DFT results

With N12-SX, we obtain for As1 Ca1 Mg2 N1 in P4/mmm, no. 123 a volume of the conventional unit cell of 83.87 Å³ and a number of atoms in the cell of 5.